First-principles data

Calculations on tetragonal Ru2CrMg (P4/mmm) with r2SCAN yield a convex hull distance ΔE_hull of 117 meV atom⁻¹, an atomization energy per atom of 4.39 eV atom⁻¹, a DOS(EF) of 0.76 per eV per atom, a band value of the electronic specific heat coefficient of 7.12 mJ/(mol K²) and a mass density of 8.39 g/cm³. Calculations on a cubic GaCoRhHf(110) slab (F-43m) (6.5 Å thick layer) with PBEsol+DMFT yield a Sommerfeld parameter γ of 7.952 mJ/(mol K²).